Crystal, Space group, Functional, RPA atomic volume [Å³ per atom]
Si2N3H, Cmc21, the RPA on the volume (on r2SCAN's orbitals), 10.04